crystal & space group & method & remark & kinetic barrier to dissociative adsorption of H2O gas with the r2SCAN meta-GGA [eV] \\
\hline
(210) orthorhombic titanium cobalt silicide TiCoSi surface & No. 62 & r²SCAN & on (210), with the saddle 0.38 eV below the gas & 0.00 \\